Formula; Symmetry; Theory; Result
Bi3 P1 S3; P2_1/m; r²SCAN+rVV10; occupied S 3p band center relative to the valence band maximum -2.51 eV
Ba1 La1 Li1 Te3; Cmcm; r²SCAN+rVV10; "occupied Te 5s band center relative to the valence band maximum -9.80 eV; Te 5p orbital occupancy per atom 5.0; occupied Te 5p band center relative to the valence band maximum -1.44 eV"
Ag1 In1 S2; R-3m; DFT-r2SCAN; occupied S 3p band center relative to the valence band maximum -2.33 eV
Ag2 Ce1 Se3; P2_1/m; r²SCAN+rVV10; occupied Se 4p band center relative to the valence band maximum -2.59 eV
Rb3Ca2SnCl9; P-3m1; r²SCAN+rVV10; occupied Cl 3p band center relative to the valence band maximum -2.52 eV
Cs1 La1 Se3 Sn1; P2_1/m; r²SCAN+rVV10; "occupied Sn 5s band center relative to the valence band maximum -6.03 eV; Sn 5p orbital occupancy per atom 2.0; Se 4p orbital occupancy per atom 4.7; occupied Se 4p band center relative to the valence band maximum -1.97 eV"
Tl3Y3HfTe8; R-3m; r²SCAN+rVV10; "occupied Te 5s band center relative to the valence band maximum -11.17 eV; Te 5p orbital occupancy per atom 4.5; occupied Te 5p band center relative to the valence band maximum -2.66 eV"
Br3 Rb1 Tl2; Immm; r²SCAN+rVV10; occupied Br 4p band center relative to the valence band maximum -1.65 eV
Ba1 Gd2 Te4; Pnma; r²SCAN+rVV10; "occupied Te 5s band center relative to the valence band maximum -10.27 eV; Te 5p orbital occupancy per atom 4.8; occupied Te 5p band center relative to the valence band maximum -1.87 eV"
KNaGa2Br8; R-3; r²SCAN+rVV10; occupied Br 4p band center relative to the valence band maximum -1.25 eV
Co1 Cs1 Lu1 Se3; Cmcm; r²SCAN+rVV10; "occupied Co 3d band center relative to the valence band maximum -2.49 eV; Se 4p orbital occupancy per atom 4.8; occupied Se 4p band center relative to the valence band maximum -2.37 eV"
Al2 Cu2 S1 Se3; C2; DFT-r2SCAN; occupied S 3p band center relative to the valence band maximum -4.51 eV
Cu6 Ge1 Se8 W1; P6_3mc; DFT-r2SCAN; "occupied W 5d band center relative to the valence band maximum -3.97 eV; Se 4p orbital occupancy per atom 4.6; occupied Se 4p band center relative to the valence band maximum -3.76 eV"
Br1 I2 La1; Cmcm; r²SCAN+rVV10; occupied Br 4p band center relative to the valence band maximum -2.19 eV
ScPSe2S2; P-1; r²SCAN+rVV10; occupied S 3p band center relative to the valence band maximum -3.05 eV
Br4 Ce1 Cl2 K2; C2/m; r²SCAN+rVV10; "occupied Br 4p band center relative to the valence band maximum -1.09 eV; Cl 3p orbital occupancy per atom 5.4; occupied Cl 3p band center relative to the valence band maximum -1.62 eV"
Ba1 Cu1 Pa1 S4; P2_1/m; DFT-r2SCAN; "occupied Pa 5f band center relative to the valence band maximum -1.85 eV; S 3p orbital occupancy per atom 4.7; occupied S 3p band center relative to the valence band maximum -3.03 eV"
Br15 Co1 Pa6; Im-3m; r²SCAN+U+rVV10; occupied Br 4p band center relative to the valence band maximum -4.35 eV
Cs1 I6 Na1 Sn2; R3; r²SCAN+rVV10; occupied I 5p band center relative to the valence band maximum -2.52 eV
TlCuTiTe3; P21/m; r²SCAN+rVV10; "occupied Ti 3d band center relative to the valence band maximum -2.40 eV; Te 5s orbital occupancy per atom 1.8; occupied Te 5s band center relative to the valence band maximum -11.56 eV; Te 5p orbital occupancy per atom 4.5; occupied Te 5p band center relative to the valence band maximum -3.07 eV"
K3 Pa1 Sr2 Te6; C2/m; r²SCAN+rVV10; "occupied Te 5s band center relative to the valence band maximum -9.45 eV; Te 5p orbital occupancy per atom 4.9; occupied Te 5p band center relative to the valence band maximum -1.01 eV"
As2 Rb2 S1 Se3; P1; r²SCAN+rVV10; "occupied Se 4p band center relative to the valence band maximum -1.91 eV; S 3p orbital occupancy per atom 4.8; occupied S 3p band center relative to the valence band maximum -1.79 eV"
Cl2 Ga2 I6 Pt1; C2/m; r²SCAN+rVV10; "occupied I 5p band center relative to the valence band maximum -2.03 eV; Cl 3p orbital occupancy per atom 5.4; occupied Cl 3p band center relative to the valence band maximum -2.47 eV"
Na2TlMnCl6; R3; r²SCAN+U+rVV10; occupied Cl 3p band center relative to the valence band maximum -2.66 eV